## lautite (CuAsS) in Pnma
DFT-PBEsol results
volume of the conventional unit cell: 228.4 Å³
number of formula units Z: 4

## Co3Ga2Al2 in R-3m
SevenNet-0 (machine-learned potential) results
volume of the conventional unit cell (hexagonal axes): 273.4 Å³
number of atoms in the cell: 21
volume per atom: 13.02 Å³

## Rh3Mn2Ge in P-3m1
DFT-r2SCAN results
volume of the conventional unit cell: 82.74 Å³
number of atoms in the cell: 6
volume per atom: 13.79 Å³

## Cu2GeTe3 in Cm
DFT-PBEsol results
volume of the conventional unit cell: 314.1 Å³
number of atoms in the cell: 12

## CuMg2 in P-3m1
vdW-DF2 results
volume of the conventional unit cell (6 atoms): 117.7 Å³
volume per atom: 19.62 Å³

## In2Al3As2Sb3 in R3m
optB86b-vdW results
volume of the conventional unit cell (hexagonal axes): 882.8 Å³
number of atoms in the cell: 30

## ZnSrBaTeO6 in P4/nmm
r²SCAN+rVV10 results
volume of the conventional unit cell (20 atoms): 257.8 Å³

## ZnHgSeS in R3m
DFT-r2SCAN results
volume of the conventional unit cell (hexagonal axes): 291.2 Å³
number of atoms in the cell: 12
volume per atom: 24.27 Å³

## ZnLa2O2Te2 in P-4m2
HSEsol results
volume of the conventional unit cell (Z = 1): 160.6 Å³

## LiPd4AuAl2 in R-3m
PET-OMat-S (machine-learned potential) results
volume of the conventional unit cell (hexagonal axes): 353.7 Å³
number of formula units Z: 3

## IrSr2O4 in I4/mmm
DFT-r2SCAN results
volume of the conventional unit cell: 193.8 Å³
number of formula units Z: 2

## Ba2ThPuO6 in I4/m
DFT-r2SCAN results
volume of the conventional unit cell: 350.2 Å³
number of formula units Z: 2

## MnCoY2CSi2 in Cm
PET-OMat-S (machine-learned potential) results
volume of the conventional unit cell (14 atoms): 218.0 Å³
volume per atom: 15.57 Å³

## MoFeSr2O6 in Fm-3m
DFT-PBEsol results
volume of the conventional unit cell (40 atoms): 484.6 Å³
volume per atom: 12.12 Å³

## Mo2SnGe in R3m
DFT-r2SCAN results
volume of the conventional unit cell (hexagonal axes): 205.4 Å³
number of formula units Z: 3

## Ti2Sn3Se7Te3 in P3m1
rev-vdW-DF2 results
volume of the conventional unit cell: 390.8 Å³
number of atoms in the cell: 15